Computed values

r2SCAN meta-GGA gives the Mössbauer hyperfine parameters of 197Au in YAu2Bi (#225) a quadrupole splitting (Au) of 0.00 mm/s.